According to r2SCAN, TbWO$_{4}$Br (#2) has a mean Bader charge (Tb) of 2.26 e, a mean Bader charge (W) of 3.00 e, a mean Bader charge (O) of -1.14 e and a mean Bader charge (Br) of -0.70 e.
At the r2SCAN level, Ti$_{3}$Ta$_{2}$Ge$_{3}$ (#193) shows a mean Bader charge (Ti) of 1.21 e, a mean Bader charge (Ta) of 0.62 e and a mean Bader charge (Ge) of -1.62 e.
At the r2SCAN level, LiRaB$_{3}$S$_{6}$ (#9) shows a mean Bader charge (Li) of 0.90 e, a mean Bader charge (Ra) of 1.59 e, a mean Bader charge (B) of 1.78 e and a mean Bader charge (S) of -1.30 e.
At the r2SCAN level, SrAg$_{2}$Ga (#194) shows a mean Bader charge (Sr) of 1.41 e, a mean Bader charge (Ag) of -0.64 e and a mean Bader charge (Ga) of -0.14 e.
According to r2SCAN+U, MnCrO$_{4}$ (#14) has a mean Bader charge (Mn) of 1.68 e, a mean Bader charge (Cr) of 2.21 e and a mean Bader charge (O) of -0.97 e.
According to r2SCAN, weberite Sr$_{2}$Sb$_{2}$O$_{7}$ has a mean Bader charge (Sr) of 1.64 e, a mean Bader charge (Sb) of 3.09 e and a mean Bader charge (O) of -1.35 e.
At the r2SCAN+rVV10 level, LaYTe$_{3}$ (#63) shows a mean Bader charge (La) of 1.75 e, a mean Bader charge (Y) of 1.85 e and a mean Bader charge (Te) of -1.20 e.
According to r2SCAN, Rh2SiSb (Pmn21) has a mean Bader charge (Rh) of -0.60 e, a mean Bader charge (Si) of 0.66 e and a mean Bader charge (Sb) of 0.54 e.